Simulation summary

Within derived from displacements and Berry phases for the dielectric response (r2SCAN+U), CaFe3Ti4O12 (R3) is found to have an average frequency ω_avg of the polar lattice vibrations of 75 1/cm.